Calculated properties

hexagonal Zr$_5$NiBi$_3$ (space group No. 193) / a learned potential, quasi-harmonic to first order, on a structure that the potential relaxed and DFT didn't / axial thermal expansivity (1/c)(dc/dT) at room temperature from an ML potential 14.5 ppm/°C
rock-salt ScAs (space group Fm-3m) / a learned potential, quasi-harmonic to first order, on a structure that the potential relaxed and DFT didn't / axial thermal expansivity (1/c)(dc/dT) at room temperature from an ML potential 9.1 ppm/°C
cubic Laves phase LuCo2 (space group Fd-3m) / a learned potential, quasi-harmonic to first order, on a structure that the potential relaxed and DFT didn't / axial thermal expansivity (1/c)(dc/dT) at room temperature from an ML potential 12.0 ppm/°C
tetragonal Ir$_5$Zn$_2$AlB$_2$ (space group No. 127) / a learned potential, quasi-harmonic to first order, on a structure that the potential relaxed and DFT didn't / axial thermal expansivity (1/c)(dc/dT) at room temperature from an ML potential 6.8 ppm/°C
rhombohedral LaCo$_6$Ni$_6$B$_6$ (space group No. 166) / a learned potential, quasi-harmonic to first order, on a structure that the potential relaxed and DFT didn't / axial thermal expansivity (1/c)(dc/dT) at room temperature from an ML potential 7.1 ppm/°C
La3Te4 (space group I-43d) / a learned potential, quasi-harmonic to first order, on a structure that the potential relaxed and DFT didn't / axial thermal expansivity (1/c)(dc/dT) at room temperature from an ML potential 14.9 ppm/°C
cubic Na$_5$Pt$_6$Ge$_6$ (space group No. 229) / a learned potential, quasi-harmonic to first order, on a structure that the potential relaxed and DFT didn't / axial thermal expansivity (1/c)(dc/dT) at room temperature from an ML potential 16.2 ppm/°C
LaCo5P3 (space group Cmcm) / a learned potential, quasi-harmonic to first order, on a structure that the potential relaxed and DFT didn't / axial thermal expansivity (1/c)(dc/dT) at room temperature from an ML potential 7.4 ppm/°C
MgIr2Ga (space group Fm-3m) / a learned potential, quasi-harmonic to first order, on a structure that the potential relaxed and DFT didn't / axial thermal expansivity (1/c)(dc/dT) at room temperature from an ML potential 8.7 ppm/°C